Simulation summary

Hf2S2Se4V [Cm]
functional: HSE06+D3(BJ)
theoretical bandgap: 0.00 eV

LaNiAu2 [Cmcm]
functional: r2SCAN-L
density of states N(E) averaged over approximately E_F ± 0.2 eV: 0.522 states/eV per atom

TaVBr6 [P-31m]
functional: r2SCAN+U+rVV10
electron effective mass in the ab plane: 4.6 m0
electron effective mass along the c axis: 3.6 m0

ScHfP2 [R-3m]
functional: r2SCAN
theoretical bandgap: 0.00 eV

N4Nb2Y [Cmcm]
functional: r2SCAN
compression modulus: 255 GPa

GaNi2Sc3 [P4/mmm]
functional: r2SCAN
modulus of rigidity: 47.0 GPa
Young's modulus (Y): 123 GPa
transverse contraction ratio: 0.30
density ρ: 5.36 g/cm3
hydrostatic bulk modulus: 104 GPa
universal elastic anisotropy (A_U): 0.46

Ag2SnTe3 [Cc]
functional: r2SCAN+rVV10
elastic stiffness C11: 56.6 GPa
elastic stiffness C12: 29.5 GPa
elastic stiffness C13: 27.0 GPa
elastic stiffness C22: 65.1 GPa
elastic stiffness C23: 30.3 GPa
elastic stiffness C33: 63.3 GPa

AsInO4 [I4_1/amd]
functional: r2SCAN
one-dimensional r.m.s. amplitude of vibration of indium atoms at 298 K: 0.068 Å
one-dimensional r.m.s. amplitude of vibration of arsenic atoms at 298 K: 0.065 Å
one-dimensional r.m.s. amplitude of vibration of oxygen atoms at 298 K: 0.095 Å

cubic pyrochlore Ge2O7Y2, conduction electrons
functional: r2SCAN + SOC
Seebeck coefficient S at T = 300 K and doping concentration 1e+18 cm⁻³: -356 μV/K
Seebeck coefficient S at T = 300 K and doping concentration 1e+19 cm⁻³: -171 μV/K
Seebeck coefficient S at T = 300 K and doping concentration 1e+20 cm⁻³: -49 μV/K

HfMg4Pt5 [P4/mmm]
functional: r2SCAN
η_Q(Hf): 0.00

WSCl4 [P-1]
functional: r2SCAN+U+rVV10
heat of formation: -0.80 eV/atom

ordered Hf0.2Ti0.8Mn [P4/mmm]
functional: r2SCAN
elastic stiffness C11: 141 GPa
elastic stiffness C12: 20.6 GPa
elastic stiffness C13: 57.1 GPa
elastic stiffness C33: 148 GPa
elastic stiffness C44: 48.4 GPa
elastic stiffness C66: 51.4 GPa

Ba2YMoO6 [P-1]
functional: r2SCAN+U
avg. on-site spring constant k of Ba: 87 N/m
avg. on-site spring constant k of Y: 257 N/m
avg. on-site spring constant k of Mo: 469 N/m
avg. on-site spring constant k of O: 155 N/m

Y5Ir3 [P63/mcm]
functional: r2SCAN
Drude plasma energy ħΩ_p: 2.07 eV
√⟨v_F²⟩: 2.63 ×10⁵ m/s
ρλ: 32.7 ×10⁻¹⁶ Ω m²
lowest Drude plasma frequency: 1.98 eV
largest intraband plasma frequency: 2.23 eV
figure of merit ρλ along the optimal transport axis: 26.9 ×10⁻¹⁶ Ω m²

B3Mn6Mo2Si2 [Pmmn]
functional: r2SCAN
density ρ: 6.78 g/cm3
E_compound − E_competing phases: 79 meV atom⁻¹
atomisation energy per atom: 4.85 eV/atom
total DOS at the Fermi energy: 0.39 per eV per atom

CuSbSr [P6_3/mmc], conduction electrons
functional: HSE06 + SOC
Seebeck coefficient S at T = 300 K and doping concentration 1e+18 cm⁻³: -495 μV/K
Seebeck coefficient S at T = 300 K and doping concentration 1e+19 cm⁻³: -431 μV/K
Seebeck coefficient S at T = 300 K and doping concentration 1e+20 cm⁻³: -242 μV/K
Seebeck coefficient S at T = 300 K and doping concentration 1e+21 cm⁻³: -93 μV/K